{"compound": "monoclinic Ca3N2 (calcium nitride)", "space_group": "C2/m", "method": "DFT (r2SCAN)", "position of the strongest infrared absorption band [cm-1]": 360, "intensity of the strongest IR band [km/mol]": 1003, "summed IR intensity ΣI_IR [km/mol]": 4731, "wavenumber of the highest-lying longitudinal polar phonon [cm-1]": 578}
{"compound": "SrZn(SO4)2", "space_group": "R-3", "method": "DFT (r2SCAN)", "position of the strongest infrared absorption band [cm-1]": 1104, "intensity of the strongest IR band [km/mol]": 3529, "summed IR intensity ΣI_IR [km/mol]": 6893, "wavenumber of the highest-lying longitudinal polar phonon [cm-1]": 1207}
{"compound": "orthorhombic BaSrMnS3 (barium strontium manganese sulfide)", "space_group": "Pnma", "method": "r2SCAN+rVV10 and HSE06", "position of the strongest infrared absorption band [cm-1]": 176, "intensity of the strongest IR band [km/mol]": 359, "summed IR intensity ΣI_IR [km/mol]": 1923, "wavenumber of the highest-lying longitudinal polar phonon [cm-1]": 346}
{"compound": "CaCoSnO4", "space_group": "Imma", "method": "r2SCAN+U and HSE06", "position of the strongest infrared absorption band [cm-1]": 373, "intensity of the strongest IR band [km/mol]": 1233, "summed IR intensity ΣI_IR [km/mol]": 4084, "wavenumber of the highest-lying longitudinal polar phonon [cm-1]": 673}
{"compound": "Sr2ScO3Cl", "space_group": "P4/nmm", "method": "DFT (r2SCAN)", "position of the strongest infrared absorption band [cm-1]": 314, "intensity of the strongest IR band [km/mol]": 1377, "summed IR intensity ΣI_IR [km/mol]": 4871, "wavenumber of the highest-lying longitudinal polar phonon [cm-1]": 716}
{"compound": "Ho2O2Se", "space_group": "P-3m1", "method": "DFT (r2SCAN)", "position of the strongest infrared absorption band [cm-1]": 361, "intensity of the strongest IR band [km/mol]": 1895, "summed IR intensity ΣI_IR [km/mol]": 3406, "wavenumber of the highest-lying longitudinal polar phonon [cm-1]": 564}
{"compound": "monoclinic Mn3OF5", "space_group": "C2/m", "method": "r2SCAN+U and HSE06", "position of the strongest infrared absorption band [cm-1]": 293, "intensity of the strongest IR band [km/mol]": 487, "summed IR intensity ΣI_IR [km/mol]": 2766, "wavenumber of the highest-lying longitudinal polar phonon [cm-1]": 627}
{"compound": "trigonal ZrGe2O6", "space_group": "P-31m", "method": "DFT (r2SCAN)", "position of the strongest infrared absorption band [cm-1]": 469, "intensity of the strongest IR band [km/mol]": 3122, "summed IR intensity ΣI_IR [km/mol]": 9814, "wavenumber of the highest-lying longitudinal polar phonon [cm-1]": 776}
{"compound": "Zn(IO3)2", "space_group": "P21", "method": "DFT (r2SCAN)", "position of the strongest infrared absorption band [cm-1]": 726, "intensity of the strongest IR band [km/mol]": 1333, "summed IR intensity ΣI_IR [km/mol]": 5151, "wavenumber of the highest-lying longitudinal polar phonon [cm-1]": 824}
{"compound": "tetragonal Fe2SeS", "space_group": "P4mm", "method": "r2SCAN+rVV10 and HSE06", "position of the strongest infrared absorption band [cm-1]": 247, "intensity of the strongest IR band [km/mol]": 70.4, "summed IR intensity ΣI_IR [km/mol]": 160, "wavenumber of the highest-lying longitudinal polar phonon [cm-1]": 337}
{"compound": "ZnGa2Te2S2", "space_group": "P1", "method": "r2SCAN+rVV10 and r2SCAN", "position of the strongest infrared absorption band [cm-1]": 317, "intensity of the strongest IR band [km/mol]": 424, "summed IR intensity ΣI_IR [km/mol]": 1967, "wavenumber of the highest-lying longitudinal polar phonon [cm-1]": 362}